- La₃Pt₈Ge₃ [C2/m]: r2SCAN bulk modulus 134 GPa
- La2Rh3ZnGe4 [P-4m2]: r2SCAN bulk modulus 124 GPa
- Ca2Ag2In [C2/c]: r2SCAN bulk modulus 48 GPa
- BaCuSi [P213]: r2SCAN bulk modulus 55 GPa
- Zr₂PtIrSi₂ [Pmn2₁]: PBEsol bulk modulus 210 GPa
- PtTe2 [P63mc]: r2SCAN+rVV10 bulk modulus 48 GPa
- LiHoW₂O₈ [P2/c]: r2SCAN bulk modulus 94 GPa
- PdPtS₂ [Pmna]: r2SCAN bulk modulus 126 GPa
- Na₂AgGdBr₆ [C2]: r2SCAN+rVV10 bulk modulus 16 GPa
- CoCu2Al3 [P4/mmm]: r2SCAN bulk modulus 150 GPa
- Ti₃Ag₄ [I4/mmm]: PBEsol bulk modulus 134 GPa
- Sn₂Ge₉Si [P3m1]: SevenNet-0 (machine-learned potential) bulk modulus 44 GPa
- In₅NSb₄ [I-4]: SevenNet-0 (machine-learned potential) bulk modulus 45 GPa
- CaZrTi₂O₇ [C2]: r2SCAN bulk modulus 122 GPa
- Ca₃Cr₂Ti₃O₁₂ [Ia-3d]: r2SCAN+U bulk modulus 132 GPa
- Mg₅Ga₄Al₄ [I4/m]: r2SCAN bulk modulus 62 GPa
- KU2O6 [P4mm]: r2SCAN+U bulk modulus 148 GPa
- Sc₂RhCuAl₄ [Amm2]: r2SCAN bulk modulus 112 GPa
- La₄Sb₂AsSe [P2/m]: r2SCAN+rVV10 bulk modulus 65 GPa
- La₂NiAgGe₄ [Amm2]: SevenNet-0 (machine-learned potential) bulk modulus 88 GPa
- Mg2CdAu3Zn2 [Immm]: PBEsol bulk modulus 91 GPa
- Na₂MgZnAs₂ [P-4m2]: PBEsol bulk modulus 39 GPa
- Y₂ScIn₂ [P4/mbm]: MACE-MPA-0 (machine-learned potential) bulk modulus 54 GPa
- ZrNiPt2 [P4/mmm]: r2SCAN bulk modulus 223 GPa
- Ta₂Rh₂In [I4/mmm]: r2SCAN bulk modulus 184 GPa
- Sc₄AgAu₂Zn [R-3m]: r2SCAN bulk modulus 102 GPa
- Ti2IrPt [P4/mmm]: r2SCAN bulk modulus 225 GPa
- Y₃HfRu₄ [P4/mmm]: r2SCAN bulk modulus 137 GPa
- Ta4W3Mn [P4/mmm]: r2SCAN bulk modulus 255 GPa
- Ba₆MgLi [I4/mmm]: HSE06 bulk modulus 10 GPa
- ScPSe [I4/mmm]: PBEsol bulk modulus 96 GPa
- V₃Zn₃C [Fd-3m]: r2SCAN bulk modulus 176 GPa